| formula | space group | method | result |
|---|---|---|---|
| CsNiS2 | Immm | PBEsol+DMFT | γ 2.304 mJ/(mol K²) |
| Na2BeF4 | P21/c | r2SCAN | S_vib at 50 K 11.2 J/(mol K); S_vib at 100 K 44.1 J/(mol K); S_vib at 200 K 109.2 J/(mol K); S_vib at 298 K 161.0 J/(mol K); S_vib at 600 K 267.4 J/(mol K); S_vib at 1000 K 352.1 J/(mol K) |
| AuBi2Sr4 | R-3m | r2SCAN+rVV10 | convex hull distance ΔE_hull 96 meV/atom; atomisation energy per atom 3.32 eV per atom; density of states at the Fermi level 0.49 per eV per atom; bare linear specific-heat coefficient γ_b 8.12 mJ/(mol K²); crystal density 6.43 g cm⁻³; ΔE_f with SOC -0.922 eV per atom |
| NaRhS3U | Cmcm | r2SCAN | convex hull distance ΔE_hull 110 meV/atom; atomisation energy per atom 4.78 eV per atom; density of states at the Fermi level 0.35 per eV per atom; bare linear specific-heat coefficient γ_b 4.98 mJ/(mol K²); crystal density 6.08 g cm⁻³; ΔE_f with SOC -1.319 eV per atom |
| FeCo3Ir4 | I4/mmm | r2SCAN | convex hull distance ΔE_hull 74 meV/atom; atomisation energy per atom 5.91 eV per atom; density of states at the Fermi level 0.95 per eV per atom; bare linear specific-heat coefficient γ_b 18.00 mJ/(mol K²); crystal density 16.24 g cm⁻³; ΔE_f with SOC 0.003 eV per atom |
| Al3Ti8 | C2/m | r2SCAN | convex hull distance ΔE_hull 34 meV/atom; atomisation energy per atom 4.66 eV per atom; density of states at the Fermi level 0.68 per eV per atom; bare linear specific-heat coefficient γ_b 17.7 mJ/(mol K²); crystal density 4.18 g cm⁻³ |
| MgSe8Y6 | Fm-3m | r2SCAN+rVV10 | convex hull distance ΔE_hull 15 meV/atom; atomisation energy per atom 5.34 eV per atom; density of states at the Fermi level 0.23 per eV per atom; bare linear specific-heat coefficient γ_b 8.2 mJ/(mol K²); crystal density 5.32 g cm⁻³ |
| AgCo2Sn4 | R-3m | PBEsol+DMFT | γ 10.899 mJ/(mol K²) |
| Co2Ga3Hf3 | Cmcm | r2SCAN | convex hull distance ΔE_hull 69 meV/atom; atomisation energy per atom 5.10 eV per atom; density of states at the Fermi level 0.52 per eV per atom; bare linear specific-heat coefficient γ_b 9.84 mJ/(mol K²); crystal density 11.08 g cm⁻³; ΔE_f with SOC -0.469 eV per atom |
| N5Nb4 | I4/m | r2SCAN, harmonic | phonon entropy at 298 K calculated with r2SCAN 163.8 J/(mol K); r2SCAN frequency of the highest-lying Γ phonon before the LO-TO correction 650 1/cm; phonon ω_min (r2SCAN, negative if imaginary, else 0) 0 1/cm; r2SCAN-calculated lowest optical vibrational frequency at Γ (minus sign for imaginary modes) 126 1/cm; r²SCAN mean phonon frequency 374 1/cm; r2SCAN ZPE 69.5 meV/atom |
| CrCo3Rh5 | Imm2 | PBEsol+DMFT | γ 58.824 mJ/(mol K²) |
| Ca3Cu2Zn3 | Cmcm | r2SCAN | convex hull distance ΔE_hull 10 meV/atom; atomisation energy per atom 2.53 eV per atom; density of states at the Fermi level 0.64 per eV per atom; bare linear specific-heat coefficient γ_b 12.00 mJ/(mol K²); crystal density 4.38 g cm⁻³ |